According to optB88-vdW, YZrSb (yttrium zirconium antimonide) (#129) has a cell volume of 152.4 Å³, a number of formula units Z of 2 and a volume per atom of 25.41 Å³. At the DFT (LDA) level, SnSi3CGe3 (Pmm2) shows a conventional cell volume (Z = 1) of 153.9 Å³.